DFT results

At the DFT (r2SCAN) level, ordered Sr0.5Ca0.5Rh2 (F-43m) shows a phonon-limited resistivity at 300 K along the best direction in r2SCAN of 94.19 μΩ cm, a ratio of the highest to the lowest resistivity by direction in r2SCAN of 1, a phonon-limited resistivity at 77 K by Ziman's formula in r2SCAN of 19.80 μΩ cm, a rise of the phonon-limited resistivity with temperature at 300 K in r2SCAN of 0.344 % per K, a Drude lifetime of the electrons at 300 K in r2SCAN of 2.4 fs and a plasma energy in r2SCAN of 4.64 eV. At the DFT (r2SCAN) level, SrPdGa3 (Cmcm) shows a phonon-limited resistivity at 300 K along the best direction in r2SCAN of 18.98 μΩ cm. According to DFT (r2SCAN), MgIr4Al3 (Im-3m) has a phonon-limited resistivity at 300 K along the best direction in r2SCAN of 1.62 μΩ cm, a ratio of the highest to the lowest resistivity by direction in r2SCAN of 1, a phonon-limited resistivity at 77 K by Ziman's formula of 0.22 μΩ cm, a rise of the phonon-limited resistivity with temperature at 300 K in r2SCAN of 0.39 % per K, a Drude lifetime of the electrons at 300 K in r2SCAN of 82.5 fs and a plasma energy in r2SCAN of 6.04 eV. At the DFT (r2SCAN) level, Sc2RuBe (P4/mmm) shows a phonon-limited resistivity at 300 K along the best direction in r2SCAN of 17.06 μΩ cm, a ratio of the highest to the lowest resistivity by direction in r2SCAN of 1, a phonon-limited resistivity at 77 K by Ziman's formula in r2SCAN of 2.06 μΩ cm, a rise of the phonon-limited resistivity with temperature at 300 K in r2SCAN of 0.388 % per K, a Drude lifetime of the electrons at 300 K in r2SCAN of 9.3 fs and a plasma energy in r2SCAN of 5.55 eV. According to DFT (r2SCAN), AcNiSi3 (I4mm) has a phonon-limited resistivity at 300 K along the best direction in r2SCAN of 10.45 μΩ cm, a ratio of the highest to the lowest resistivity by direction in r2SCAN of 4.33, a phonon-limited resistivity at 77 K by Ziman's formula in r2SCAN of 1.55 μΩ cm, a rise of the phonon-limited resistivity with temperature at 300 K in r2SCAN of 0.393 % per K, a Drude lifetime of the electrons at 300 K in r2SCAN of 15.9 fs and a plasma energy in r2SCAN of 4.68 eV. At the DFT (r2SCAN) level, CsCl-type TiOs shows a phonon-limited resistivity at 300 K along the best direction in r2SCAN of 4.20 μΩ cm, a ratio of the highest to the lowest resistivity by direction in r2SCAN of 1, a phonon-limited resistivity at 77 K by Ziman's formula of 0.41 μΩ cm, a rise of the phonon-limited resistivity with temperature at 300 K in r2SCAN of 0.40 % per K, a Drude lifetime of the electrons at 300 K in r2SCAN of 65.9 fs and a plasma energy in r2SCAN of 4.20 eV. According to DFT (r2SCAN), Cu3Au-type ScPt3 has a phonon-limited resistivity at 300 K along the best direction in r2SCAN of 16.30 μΩ cm, a ratio of the highest to the lowest resistivity by direction in r2SCAN of 1, a phonon-limited resistivity at 77 K by Ziman's formula in r2SCAN of 3.03 μΩ cm, a rise of the phonon-limited resistivity with temperature at 300 K in r2SCAN of 0.35 % per K, a Drude lifetime of the electrons at 300 K of 12.1 fs and a plasma energy in r2SCAN of 4.97 eV. At the DFT (r2SCAN) level, perovskite-type ScRh3B shows a phonon-limited resistivity at 300 K along the best direction in r2SCAN of 27.82 μΩ cm, a ratio of the highest to the lowest resistivity by direction in r2SCAN of 1, a phonon-limited resistivity at 77 K by Ziman's formula in r2SCAN of 4.50 μΩ cm, a rise of the phonon-limited resistivity with temperature at 300 K in r2SCAN of 0.365 % per K, a Drude lifetime of the electrons at 300 K in r2SCAN of 12.7 fs and a plasma energy in r2SCAN of 3.72 eV. At the DFT (r2SCAN) level, ThBi2 (P4/nmm) shows a phonon-limited resistivity at 300 K along the best direction in r2SCAN of 15.96 μΩ cm. At the DFT (r2SCAN) level, LaAu5In (I-4m2) shows a phonon-limited resistivity at 300 K along the best direction in r2SCAN of 27.53 μΩ cm. At the DFT (r2SCAN) level, Ti4AlGeC2 (P-6m2) shows a phonon-limited resistivity at 300 K along the best direction in r2SCAN of 15.44 μΩ cm, a ratio of the highest to the lowest resistivity by direction in r2SCAN of 1.87, a phonon-limited resistivity at 77 K by Ziman's formula in r2SCAN of 1.67 μΩ cm, a rise of the phonon-limited resistivity with temperature at 300 K of 0.43 % per K, a Drude lifetime of the electrons at 300 K in r2SCAN of 19.3 fs and a plasma energy in r2SCAN of 3.73 eV. At the DFT (r2SCAN) level, Ni2AlSi (Fm-3m) shows a phonon-limited resistivity at 300 K along the best direction in r2SCAN of 9.53 μΩ cm, a ratio of the highest to the lowest resistivity by direction in r2SCAN of 1, a phonon-limited resistivity at 77 K by Ziman's formula in r2SCAN of 1.44 μΩ cm, a rise of the phonon-limited resistivity with temperature at 300 K in r2SCAN of 0.37 % per K, a Drude lifetime of the electrons at 300 K in r2SCAN of 11.2 fs and a plasma energy in r2SCAN of 6.78 eV. At the DFT (r2SCAN) level, L12 HfPt3 (Pm-3m) shows a phonon-limited resistivity at 300 K along the best direction in r2SCAN of 7.06 μΩ cm, a ratio of the highest to the lowest resistivity by direction in r2SCAN of 1, a phonon-limited resistivity at 77 K by Ziman's formula in r2SCAN of 1.37 μΩ cm, a rise of the phonon-limited resistivity with temperature at 300 K in r2SCAN of 0.35 % per K, a Drude lifetime of the electrons at 300 K of 129.2 fs and a plasma energy in r2SCAN of 2.32 eV. At the DFT (r2SCAN) level, cubic zirconium trialuminide shows a phonon-limited resistivity at 300 K along the best direction in r2SCAN of 9.94 μΩ cm, a ratio of the highest to the lowest resistivity by direction in r2SCAN of 1, a phonon-limited resistivity at 77 K by Ziman's formula of 1.02 μΩ cm, a rise of the phonon-limited resistivity with temperature at 300 K in r2SCAN of 0.39 % per K, a Drude lifetime of the electrons at 300 K in r2SCAN of 10.6 fs and a plasma energy in r2SCAN of 6.81 eV. At the DFT (r2SCAN) level, Heusler LiAg2In shows a phonon-limited resistivity at 300 K along the best direction in r2SCAN of 7.60 μΩ cm, a ratio of the highest to the lowest resistivity by direction in r2SCAN of 1, a phonon-limited resistivity at 77 K by Ziman's formula in r2SCAN of 1.62 μΩ cm, a rise of the phonon-limited resistivity with temperature at 300 K in r2SCAN of 0.35 % per K, a Drude lifetime of the electrons at 300 K in r2SCAN of 9.3 fs and a plasma energy in r2SCAN of 8.32 eV. According to DFT (r2SCAN), Sc2SnN (P63/mmc) has a phonon-limited resistivity at 300 K along the best direction in r2SCAN of 13.07 μΩ cm.